{"compound": "TaTiS", "space_group": "P4/nmm", "method": "PBEsol+DMFT", "electronic specific heat coefficient [mJ/(mol K²)]": 3.666}
{"compound": "VCoTe₄", "space_group": "Pmn2₁", "method": "r2SCAN+rVV10", "distance to the convex hull [meV atom⁻¹]": 72, "cohesive energy of the solid [eV/atom]": 3.62, "density of states at the Fermi level [per eV per atom]": 0.31, "bare electronic specific heat coefficient γ [mJ/(mol K²)]": 4.32, "D_calc [g/cc]": 7.02, "formation enthalpy with spin-orbit coupling [eV/atom]": -0.295}
{"compound": "co-substituted Cu₆Sn₅ (Ni on 6/12 Cu sites, Zn on 2/10 Sn sites)", "method": "r²SCAN", "volume change relative to the constituent elements [%]": -6.61, "energy of formation ΔE_f [eV/atom]": -0.154, "energy above the convex hull of competing phases [eV/atom]": 0.024}
{"compound": "ZrTa2C2", "space_group": "R-3m", "method": "a learned potential, harmonic, on a structure that the potential relaxed and DFT didn't", "ω_upper/ω_lower of the lowest phonon gap (MLIP, 1 if none)": 1.81, "zero-point vibrational energy (ZPVE) from a machine-learning interatomic potential [meV atom⁻¹]": 65.8, "vibrational contribution to the entropy at T = 298 K (ML potential) [J/(mol K)]": 103.0}
{"compound": "CoPt2Cu", "space_group": "P4/mmm", "method": "PBEsol+DMFT", "electronic specific heat coefficient [mJ/(mol K²)]": 48.52}
{"compound": "Pt₃Ru₄Ni₂", "space_group": "C2/m", "method": "r²SCAN", "distance to the convex hull [meV atom⁻¹]": 97, "cohesive energy of the solid [eV/atom]": 5.70, "density of states at the Fermi level [per eV per atom]": 0.86, "bare electronic specific heat coefficient γ [mJ/(mol K²)]": 18.18, "D_calc [g/cc]": 15.14, "formation enthalpy with spin-orbit coupling [eV/atom]": 0.027}
{"compound": "L12 GaFe₃", "system": "-2.25% axial strain along [111] at fixed cross-section", "method": "PBEsol+DMFT", "electronic specific heat coefficient [mJ/(mol K²)]": 99.16}
{"compound": "Mn₇O₁₂", "space_group": "Im-3", "method": "r2SCAN+U", "distance to the convex hull [meV atom⁻¹]": 41, "density of states at the Fermi level [per eV per atom]": 0.22, "bare electronic specific heat coefficient γ [mJ/(mol K²)]": 10.1, "D_calc [g/cc]": 5.03}